compound & space group & system & functional & calculated E$_g$ [eV] \\
\hline
Au1 Np1 Rb1 Te3 & #63 & - & hybrid DFT (HSE06) & 1.0 \\
HgC2N2S2 & P-1, No. 2 & keeping the MnC2N2S2 lattice & hybrid DFT (HSE06) & 3.2 \\